Simulation summary

crystal  symmetry  case  functional  result
Co4Ni6CuRu  I4/mmm  -  GGA-PBEsol  density ρ 9.662 g/cm3; avg. NN distance r_NN 2.444 Å; a-axis lattice constant 3.485 Å; c 21.29 Å; average bond length from Cu to its 12 closest atoms 2.520 Å; average bond length from Ru to its 12 closest atoms 2.520 Å
ScGe2  Cmcm  (010) surface  LDA  surface energy 1.44 J/m2